crystal	space group	observed	method	magnetization M [Bohr magnetons per atom]
YHf3N5	#63	-	r²SCAN	0.00
Li3Ir2	#194	-	GGA-PBEsol	0.00
Ba2Cu2CoO2S2	#139	-	r²SCAN	0.29
NbO2	#12	-	r²SCAN	0.00
Co2FeSi	P4/mmm	Co2FeSi (L2_1, Fm-3m): saturation moment per atom 1.5 μB (ordered bulk samples)	r²SCAN	1.45
CsAsCl2F2	#63	-	HSE	0.00
AgIn5Se8	#111	-	rev-vdW-DF2	0.00
Mg2GaPN4	#7	-	r²SCAN+rVV10	0.00
La3ScNi4	Pmm2	-	r²SCAN	0.00
CoRh	Pmma	-	r²SCAN	1.47
La2AgIn3	#8	-	r²SCAN	0.07
LaCoAl	#57	-	r²SCAN	0.00